ordered Bi₂Te₁.₅Se₁.₅ [Cm, No. 8] by r2SCAN+rVV10 => molar heat capacity at constant volume at 50 K 73.0 J/(mol K), molar heat capacity at constant volume at 100 K 106.5 J/(mol K), molar heat capacity at constant volume at 200 K 119.5 J/(mol K), molar heat capacity at constant volume at 298 K 122.5 J/(mol K), molar heat capacity at constant volume at 600 K 124.0 J/(mol K), molar heat capacity at constant volume at 1000 K 124.5 J/(mol K)